Task: estimate the r2SCAN meta-GGA result for Al2WO6 [P-31m].
Answer: maximum directional lattice thermal conductivity at 300 K from the Boltzmann transport equation with r2SCAN 25.79 W/(m·K)

Task: estimate the r²SCAN+U result for SrNiIrO6 [P-31c].
Answer: modulus of rigidity 49 GPa and Young's modulus E 127 GPa

Q: What does r²SCAN + SOC give for CaVF4 [I4_1md]?
A: The local orbital moment on V for spin quantisation along the c axis is -0.027 μ_B and the m_orb(V) for M ∥ [1 −1 0] is -0.027 μ_B.

Q: What does r2SCAN meta-GGA give for CeMgRuRh [Pmmm]?
A: The mean imaginary part of the interband dielectric function from 800 to 2500 nm is 31.

Q: What does HSE06 hybrid DFT give for MoWN4 [P-6m2] (+1% (11-20) biaxial strain)?
A: The computed minimum direct band gap is 1.348 eV, the orientationally averaged effective hole mass (harmonic average) is 0.370 m₀, the strain energy Es is 5.180 meV/atom and the mean biaxial stress (tension positive) is 9.081 GPa.

Q: What does DFT-LDA give for Pt4CoNi [P4/mmm] (1/1 superlattice)?
A: The Hill-averaged Poisson ratio is 0.329, the vL (polycrystal) is 4.760 km s⁻¹, the polycrystalline transverse sound velocity is 2.405 km s⁻¹ and the Debye temperature ΘD from the average sound velocity is 338.9 K.

Q: What does r²SCAN+rVV10 give for rhombohedral Pt3Te4(0001) on a W(110) [Im-3m] substrate?
A: The W_sep is 2.13 J/m^2, the shortest film–substrate distance is 2.66 angstrom and the ΔΦ (Pt3Te4 relative to W) is -0.199 eV.

Task: estimate the PET-OMat-S (machine-learned potential) result for ZnFeIr2 [Fm-3m].
Answer: lowest optical phonon frequency at Γ (imaginary shown as negative) 142.3 cm-1

Q: What does HSE06 hybrid DFT give for HgGe2Br4 [Cm]?
A: The computed bandgap energy is 2.35 eV.

Q: What does r2SCAN meta-GGA give for MgTiAuZn [F-43m]?
A: The distance between the nearest magnesium and gold atoms is 2.78 angstrom, the distance between the nearest magnesium and zinc atoms is 2.78 angstrom and the distance between the nearest titanium and gold atoms is 2.78 angstrom.

Q: What does r2SCAN meta-GGA give for a neutral Te-on-Ge antisite (site 3 of 4) in Cu2GeTe3 [P1] (24-atom cell)?
A: The average outward displacement of the defect's nearest neighbors is 0.224 angstrom and the maximum host-atom displacement is 0.622 angstrom.

Q: What does r2SCAN meta-GGA give for Zr2V3Mn [R-3m]?
A: The reflection dip wavelength λ_dip is 410 nm and the reflectance at the dip is 52 %.

Q: What does HSE03 give for BaLaPt4 [F-43m]?
A: The N(E) within ~0.2 eV of EF is 0.616 states/eV per atom.

Task: estimate the MACE-MPA-0 (machine-learned potential) result for Cd3HgS2Te2 [P3m1].
Answer: C44 11.69 GPa, Hill-averaged Poisson ratio 0.347, vL (polycrystal) 3.167 km s⁻¹, polycrystalline transverse sound velocity 1.534 km s⁻¹ and Debye temperature ΘD from the average sound velocity 162.4 K

Task: estimate the HSE06 hybrid DFT result for Mg on B's site next to interstitial H in h-BN [P63/mmc].
Answer: transition level ε(+/0) measured from the VBM 0.71 eV, donor ionization energy (+/0) 4.84 eV, transition level ε(0/2−) measured from the VBM 4.94 eV and transition level ε(0/2−) measured down from the CBM 0.61 eV

Task: estimate the optB88-vdW result for a nitrogen-on-sulfur substitution (N(S)) (site 1 of 3) in NbW3S3Se5 [P3m1] (1 out of 9) (remark: doubtful: it includes the strain energy of another functional's geometry).
Answer: substitution energy 1.59 eV

Task: estimate the DD-RSH-CAM result for Na on Sr's site in Sr(OH)2 [Pnma] (remark: further charges may be stable).
Answer: acceptor ionization energy (0/−) 2.93 eV and transition level ε(0/−) measured down from the CBM 5.63 eV

Task: estimate the r2SCAN meta-GGA result for La2NiRh2 [Cmce].
Answer: lanthanum electric field gradient (Vzz) 5.96 ×10²¹ V/m², electric field gradient asymmetry η at the lanthanum nucleus 0.78, La quadrupolar coupling constant CQ (absolute value) 29.7 MHz, frequency of the uppermost La NQR line 5.95 MHz, nickel electric field gradient (Vzz) 3.04 ×10²¹ V/m² and electric field gradient asymmetry η at the nickel nucleus 0.86

Task: estimate the r²SCAN+D3(BJ) result for a neutral scandium vacancy (V(Sc)) in Sc2HfIr9 [P4/mmm] (pure-element reservoirs, 24-atom supercell).
Answer: formation energy 5.28 eV

Task: estimate the r2SCAN meta-GGA result for Cu2BeSiSe4 [I-42m].
Answer: frequency of the strongest IR mode 359 cm-1, absolute infrared intensity of the most intense band 1599 km/mol, total intensity of the IR-active modes 2401 km/mol and highest polar LO phonon frequency 522 cm-1

Q: What does r²SCAN+U give for manganese sulfate [Cmcm]?
A: The Weiss temperature is -24 K.
As measured, MnSO4 (Cmcm) has a Curie-Weiss temperature of -24 K (anhydrous, Curie-Weiss fit to susceptibility).

Task: estimate the r²SCAN+rVV10 with HSE06 band edges result for a magnesium-on-aluminum substitution (Mg(Al)) in SrAl2Se4 [Cccm] (defect formation energy minimized over growth conditions).
Answer: defect formation enthalpy with the Fermi energy at midgap -0.01 eV

Task: estimate the r2SCAN meta-GGA result for MgHg3SeTe3 [R3m] (+1.6% biaxial strain in the (0001) plane, other dimensions held).
Answer: lowest optical phonon frequency at Γ (imaginary shown as negative) 16.79 cm-1

Q: What does mBEEF give for Pd5P [C2/m] (remark: doubtful: it includes the strain energy of another functional's geometry)?
A: The formation energy from the elements is -0.34 eV atom⁻¹.